half-Heusler TiCoSn by r2SCAN → unit cell volume 209.0 Å³, number of atoms in the cell 12, volume per atom 17.42 Å³
LaSi (Cmcm) by r2SCAN → unit cell volume (8 atoms) 207.4 Å³
Nb10FeCo (No. 139) by PBEsol → volume of the conventional unit cell 389.8 Å³, number of atoms in the cell 24, volume per atom 16.24 Å³
CoAuO2 (P63/mmc) by r2SCAN → cell volume 87.60 Å³, number of atoms in the cell 8
TaSnS2 (No. 194) by r2SCAN → unit-cell volume (8 atoms) 167.6 Å³
RbLiZnF6 (No. 149) by HSE06 → unit cell volume 143.3 Å³, number of formula units Z 1, volume per atom 15.92 Å³
Na2NiS2 (Ibam) by r2SCAN → volume of the unit cell (Z = 4) 396.4 Å³, volume per atom 19.82 Å³
CrTi2HfN4 (R3m) by MACE-MPA-0 (machine-learned potential) → unit cell volume (hexagonal axes, 24 atoms) 236.7 Å³
BaSr3Cu8O16 (No. 81) by r2SCAN → cell volume 344.4 Å³, number of atoms in the cell 28
MgGeO3 (P21/m) by LDA → cell volume 116.3 Å³, number of formula units Z 2, volume per atom 11.63 Å³
Ti6NO2 (No. 162) by PBEsol → volume of the conventional unit cell 106.6 Å³, number of formula units Z 1
zinc-blende Ge0.5Si0.5 by HSE06+D3 → cell volume V (8 atoms) 165.8 Å³
Mg4SeTe3 (Amm2) by HSE06 → volume of the conventional unit cell 506.9 Å³, number of formula units Z 2
B2 YZn (Pm-3m) by PBEsol → unit cell volume (Z = 1) 43.63 Å³
SnO (No. 198) by PBE → unit-cell volume (8 atoms) 152.2 Å³
α-cristobalite SiO2 (P43212) by non-SCC DFTB (tight binding) → volume of the unit cell (12 atoms) 162.2 Å³
Cu4Hg2Si2S4TeSe3 (No. 1) by PET-OMat-S (machine-learned potential) → unit cell volume (16 atoms) 351.4 Å³
rock-salt NaBr (No. 225) by PBEsol → unit cell volume 207.0 Å³, number of atoms in the cell 8, volume per atom 25.87 Å³
Rb2Tl2In (No. 139) by r2SCAN+rVV10 → volume of the unit cell (Z = 4) 787.0 Å³
LiMoO3 (R-3c) by PET-MAD-S 1.6 (machine-learned potential) → unit cell volume (hexagonal axes, 30 atoms) 304.9 Å³, volume per atom 10.16 Å³
W4Mn3 (No. 166) by r2SCAN+rVV10 (remark: doubtful) → volume of the unit cell (hexagonal axes, Z = 3) 305.3 Å³
SnS (P4/nmm) by PBEsol → unit-cell volume 94.59 Å³, number of formula units Z 2
RbIBr2 (No. 166) by PBEsol+D4 → cell volume V (hexagonal axes) 417.5 Å³, number of formula units Z 3
CoSc3N (No. 221) by PBEsol → volume of the conventional unit cell 78.62 Å³, number of formula units Z 1
full-Heusler LiPd2Ge by BEEF-vdW → unit cell volume 229.9 Å³, number of formula units Z 4, volume per atom 14.37 Å³
SrIn2Sn (No. 123) by r2SCAN → unit cell volume (4 atoms) 113.0 Å³
In3AsTe3 (Cm) by r2SCAN+rVV10 → unit-cell volume 470.7 Å³, number of atoms in the cell 14
WTiC2 (R-3m) by r2SCAN+SOC → unit cell volume (hexagonal axes) 122.2 Å³, number of formula units Z 3
Ba2AuNiSb2 (P-6m2) by HSE12 → unit cell volume (6 atoms) 179.0 Å³
Ge5Sn7 (No. 156) by r2SCAN → volume of the conventional unit cell (Z = 1) 359.9 Å³
BaSrTi2O6 (No. 123) by PBEsol → cell volume (10 atoms) 122.4 Å³
MnO2 (No. 102) by PBE → cell volume V 56.53 Å³, number of formula units Z 2